Computed values

Within r2SCAN, Sr3Cu2In7 in R-3m is found to have an ωp of 4.94 eV, an rms electron group velocity at EF of 7.66 ×10⁵ m/s, a ρ0 × λ of 16.4 ×10⁻¹⁶ Ω m², a min. plasma freq. of 4.18 eV, a max. plasma freq. of 5.28 eV and a figure of merit ρλ along the optimal transport axis of 14.8 ×10⁻¹⁶ Ω m².
Within r2SCAN+rVV10, Br2KRb in R-3m is found to have a formation energy relative to the convex hull of 4 meV per atom, a crystal binding energy relative to isolated atoms of 3.16 eV atom⁻¹ and a volumetric mass density of 3.15 g/cc.
Within a dielectric-dependent hybrid with spin–orbit coupling, barium titanate/PbHf0.75Sn0.25O3 grown on BiScO3(001) is found to have a hole barrier from BaTiO3 into PbHf0.75Sn0.25O3 of -0.423 eV, a calculated band gap Eg of BaTiO3 of 3.139 eV and a calculated band gap Eg of PbHf0.75Sn0.25O3 of 3.091 eV.
amorphous Fe72Si18P10 was studied in r2SCAN (remark: a learned potential made the glass), where its gravimetric density equals 6.832 g/cc, its mean coordination number equals 12.165, its average nearest-neighbor bond length equals 2.553 Å and its formation energy equals -0.131 eV atom⁻¹.
Within r2SCAN, Cd2Ga2Sr in I4/mmm is found to have a mean Bader charge on strontium atoms of 1.39 e, a mean Bader charge on cadmium atoms of -0.18 e and a mean Bader charge on gallium atoms of -0.51 e.
Within r2SCAN, Cl8TlV2 in P-1 is found to have an enthalpy of formation of -1.46 eV atom⁻¹.
A P-site vacancy in In2P4SnZn in I-42m (growth conditions giving the lowest defect formation energy) was studied in r2SCAN with HSE06 band edges, where its E_form at the VBM (q = +3) equals 1.51 eV, its E_form at the VBM (q = +2) equals 1.29 eV, its E_form at the VBM (q = +1) equals 1.05 eV, its E_form at the VBM (q = 0) equals 1.80 eV, its E_form at the VBM (q = -1) equals 2.66 eV and its E_form at the VBM (q = -2) equals 4.87 eV.
LaRuSn in C2/m was studied in r2SCAN, where its Ru quadrupolar coupling magnitude equals 183 MHz, its highest nuclear quadrupole resonance frequency of ruthenium equals 52.4 MHz, its tin electric field gradient (Vzz) equals -18.0 ×10²¹ V/m² and its electric field gradient asymmetry η at the tin nucleus equals 0.85.
AuIn2La3 in P-3m1 was studied in r2SCAN, where its volumetric mass density equals 7.86 g/cc, its E_compound − E_competing phases equals 84 meV per atom, its crystal binding energy relative to isolated atoms equals 3.99 eV atom⁻¹ and its D(EF) equals 0.90 per eV per atom.
AsCu12S16Sb3 in Amm2 was studied in r2SCAN, where its DOS(EF) equals 0.093 per eV per atom.
Sb3Sc4Se in Cmmm was studied in r2SCAN, where its compression modulus equals 73 GPa.
a (10-11)-oriented InNTiZr surface in P-3m1 (Zr-terminated, with N beneath and, on the other side, In-terminated, with Ti and N beneath) was studied in r2SCAN, where its average surface energy equals 1.62 J m⁻² and its directionally averaged mean tensile surface stress f equals 2.2 N/m.
AlNaSe2 in C2 (+2.4% strain applied along the [010] axis) was studied in PBEsol, where its static dielectric constant ε0 equals 4.8.
a (001)-oriented CSiV3 surface in Pnma (22.2 Å slab) was studied in vdW-DF3-opt2 (remark: doubtful: it includes the strain energy of another functional's geometry), where its surface energy per unit area equals 3.01 J m⁻².
Within r2SCAN+rVV10, Bi13O20 in P23 is found to have a magnetic moment of 0.00 Bohr magnetons per atom.
LaSe2 in P4/nmm was studied in r2SCAN+rVV10, where its average Bader volume of La equals 20.6 Å³ and its average Bader volume of Se equals 28.0 Å³.